We ran HSE on AgCrZrS4 [Cm] and found that its theoretical Eg (direct) is 1.61 eV.
When YMg2Au [F-43m, cubic] is calculated with r²SCAN, the ε2^inter(0.5 eV) is 30, the ε2^inter(0.75 eV) is 42, the ε2^inter(1 eV) is 40, the ε2^inter(1.25 eV) is 31, the ε2^inter(1.5 eV) is 26 and the ε2^inter(2 eV) is 8.6.
We ran r²SCAN on Zr3Cu4Si2 in contact with diamond(001) and found that its interfacial energy σ is 3.86 J m-2.
We ran r²SCAN with HSE06 band edges on a tantalum-on-sodium antisite (Ta_Na) in NaBa3TaO6 [R-3c, rhombohedral] (remark: further charges may be stable) and found that its trap level Et − Ev (+4/+3) is 3.21 eV, its trap depth Ec − Et (+4/+3) is 1.71 eV, its trap level Et − Ev (+3/+2) is 3.52 eV, its trap depth Ec − Et (+3/+2) is 1.40 eV, its trap level Et − Ev (+2/+1) is 3.76 eV and its trap depth Ec − Et (+2/+1) is 1.16 eV.
We ran r²SCAN+rVV10 on Cu3VSe4(100) on Si(110), fit 4 and found that its minimum interfacial distance is 2.38 Å.
We ran r²SCAN+rVV10 on LiTa3O8(110) on InP(110) and found that its ideal work of separation is 0.437 J m-2, its minimum interfacial distance is 2.32 Å and its interfacial dipole shift is -1.33 eV.
We ran r²SCAN on Ba2Ga2Ge [C2/m] and found that its electron occupation of the 4s subshell per germanium atom is 1.4, its normalized first moment of the occupied Ge 4s projected density of states about EF is -8.61 eV, its electron occupation of the 4p subshell per germanium atom is 3.4 and its normalized first moment of the occupied Ge 4p projected density of states about EF is -2.54 eV.
When Co(0001) in contact with LaAlO3(11−20) is calculated with r²SCAN+rVV10 (remark: this method failed a lab check: a work of adhesion's change between two substrates), the ideal work of separation is 1.37 J m-2, the work of adhesion (limited to the metal's work of cohesion) is 1.37 J m-2 and the contact angle (CA) is 118 degrees.
We ran r²SCAN+rVV10 on PaPuCl5 [P21/m] and found that its Pa-projected spin moment magnitude from a calculation with spin-orbit coupling is 1.43 μ_B, its Pu-projected spin moment magnitude from a calculation with spin-orbit coupling is 4.97 μ_B and its net spin moment with SOC is 7.79 μB per formula unit.
When ScZrTe4 [P2/m] is calculated with r²SCAN+rVV10, the lightness (L*) is 69, the a* is 1, the CIELAB b* is 13 and the chroma C* is 13.
When Sc2ZrGaC [P4/mmm, tetragonal] (lattice fixed to that of Sc2TiGaC) is calculated with HISS (remark: without LO-TO splitting), the highest optical phonon frequency at Γ is 820 cm-1.
When Mg3NbRh4 [Pmmm, orthorhombic] is calculated with r²SCAN, the absorption cross section per unit volume of a small sphere in water from 400 to 700 nm is 12 μm²/μm³ and the absorption cross section per unit volume of a small sphere in water from 700 to 1350 nm is 4.4 μm²/μm³.